{"compound": "V2RhAl2", "space_group": "I4/mmm", "method": "r²SCAN", "avg. Bader charge (V) [e]": 0.03, "avg. Bader charge (Rh) [e]": -2.49, "avg. Bader charge (Al) [e]": 1.22}
{"compound": "Sc9Sn3N2", "space_group": "P-3m1", "method": "r²SCAN", "avg. Bader charge (Sc) [e]": 1.28, "avg. Bader charge (Sn) [e]": -2.37, "avg. Bader charge (N) [e]": -2.08}
{"compound": "Ti3NiIr2In2Al", "space_group": "Amm2", "method": "r²SCAN", "avg. Bader charge (Ti) [e]": 1.45, "avg. Bader charge (Ni) [e]": -1.61, "avg. Bader charge (Ir) [e]": -2.22, "avg. Bader charge (In) [e]": -0.01, "avg. Bader charge (Al) [e]": 1.71}
{"compound": "Ba2ZnUO6", "space_group": "Fm-3m", "method": "r²SCAN", "avg. Bader charge (Ba) [e]": 1.60, "avg. Bader charge (Zn) [e]": 1.39, "avg. Bader charge (U) [e]": 2.87, "avg. Bader charge (O) [e]": -1.24}
{"compound": "Sc3PtZn", "space_group": "Cmcm", "method": "r²SCAN", "avg. Bader charge (Sc) [e]": 1.27, "avg. Bader charge (Pt) [e]": -2.48, "avg. Bader charge (Zn) [e]": -1.11}
{"compound": "Sc₃MgPd₄", "space_group": "R3̄m", "method": "r²SCAN", "avg. Bader charge (Sc) [e]": 1.61, "avg. Bader charge (Mg) [e]": 1.56, "avg. Bader charge (Pd) [e]": -1.59}
{"compound": "C12H11AgF3N3O3S2", "space_group": "P-1", "method": "r²SCAN+rVV10", "avg. Bader charge (Ag) [e]": 0.62, "avg. Bader charge (C) [e]": 0.40, "avg. Bader charge (O) [e]": -1.40, "avg. Bader charge (N) [e]": -1.29, "avg. Bader charge (H) [e]": 0.09, "avg. Bader charge (S) [e]": 1.83}
{"compound": "Ca₂ZnAl₇", "space_group": "P4mm", "method": "r²SCAN", "avg. Bader charge (Ca) [e]": 1.36, "avg. Bader charge (Zn) [e]": -1.82}
{"compound": "CsCaRhF₆", "space_group": "Imma", "method": "r²SCAN", "avg. Bader charge (Cs) [e]": 0.95, "avg. Bader charge (Ca) [e]": 1.68, "avg. Bader charge (Rh) [e]": 1.69, "avg. Bader charge (F) [e]": -0.72}
{"compound": "MgFeGa", "space_group": "P4/nmm", "method": "r²SCAN", "avg. Bader charge (Mg) [e]": 1.55, "avg. Bader charge (Fe) [e]": -0.19, "avg. Bader charge (Ga) [e]": -1.36}
{"compound": "TaNb₂Se₄S₂", "space_group": "Cm", "method": "r²SCAN+rVV10", "avg. Bader charge (Ta) [e]": 1.89, "avg. Bader charge (Nb) [e]": 1.51, "avg. Bader charge (Se) [e]": -0.75, "avg. Bader charge (S) [e]": -0.96}
{"compound": "Fr4TlSbCl12", "space_group": "P4/mmm", "method": "r²SCAN+rVV10", "avg. Bader charge (Fr) [e]": 0.88, "avg. Bader charge (Tl) [e]": 1.37, "avg. Bader charge (Sb) [e]": 2.33, "avg. Bader charge (Cl) [e]": -0.60}
{"compound": "MgIr₃B", "space_group": "R3̄m", "method": "r²SCAN", "avg. Bader charge (Mg) [e]": 1.63, "avg. Bader charge (Ir) [e]": -0.65, "avg. Bader charge (B) [e]": 0.33}
{"compound": "YZr₂", "space_group": "Cmcm", "method": "r²SCAN", "avg. Bader charge (Y) [e]": 0.94, "avg. Bader charge (Zr) [e]": -0.47}
{"compound": "CuIn2SeS3", "space_group": "P1", "method": "r²SCAN", "avg. Bader charge (Cu) [e]": 0.63, "avg. Bader charge (In) [e]": 1.26, "avg. Bader charge (Se) [e]": -0.63, "avg. Bader charge (S) [e]": -0.84}
{"compound": "ZrTaIr₂", "space_group": "Pmma", "method": "r²SCAN", "avg. Bader charge (Zr) [e]": 1.58, "avg. Bader charge (Ta) [e]": 1.50, "avg. Bader charge (Ir) [e]": -1.54}
{"compound": "Hf4Ti2Ga3C3", "space_group": "C2/c", "method": "r²SCAN", "avg. Bader charge (Hf) [e]": 1.69, "avg. Bader charge (Ti) [e]": 1.52, "avg. Bader charge (Ga) [e]": -1.06, "avg. Bader charge (C) [e]": -2.20}
{"compound": "Ba₂Rh₂Zn", "space_group": "Immm", "method": "r²SCAN", "avg. Bader charge (Ba) [e]": 1.07, "avg. Bader charge (Rh) [e]": -1.07, "avg. Bader charge (Zn) [e]": -0.01}
{"compound": "CsPbCuS₂", "space_group": "P2/c", "method": "r²SCAN+rVV10", "avg. Bader charge (Cs) [e]": 0.81, "avg. Bader charge (Pb) [e]": 0.90, "avg. Bader charge (Cu) [e]": 0.33, "avg. Bader charge (S) [e]": -1.02}
{"compound": "K₂CuGeBr₅", "space_group": "Cmc2₁", "method": "r²SCAN+rVV10", "avg. Bader charge (K) [e]": 0.84, "avg. Bader charge (Cu) [e]": 0.50, "avg. Bader charge (Ge) [e]": 1.01, "avg. Bader charge (Br) [e]": -0.64}
{"compound": "LiBi2Cl7", "space_group": "P-1", "method": "r²SCAN+rVV10", "avg. Bader charge (Li) [e]": 0.92, "avg. Bader charge (Bi) [e]": 1.77, "avg. Bader charge (Cl) [e]": -0.64}
{"compound": "MgNbOsGa", "space_group": "F4̄3m", "method": "r²SCAN", "avg. Bader charge (Mg) [e]": 1.59, "avg. Bader charge (Nb) [e]": 0.76, "avg. Bader charge (Os) [e]": -2.10, "avg. Bader charge (Ga) [e]": -0.25}
{"compound": "Sc₃O₃N", "space_group": "P2₁/m", "method": "r²SCAN", "avg. Bader charge (Sc) [e]": 2.01, "avg. Bader charge (O) [e]": -1.40, "avg. Bader charge (N) [e]": -1.84}
{"compound": "LiCu(SO4)F", "space_group": "C2/c", "method": "r²SCAN+U", "avg. Bader charge (Li) [e]": 0.93, "avg. Bader charge (Cu) [e]": 1.38, "avg. Bader charge (S) [e]": 4.10, "avg. Bader charge (O) [e]": -1.40, "avg. Bader charge (F) [e]": -0.79}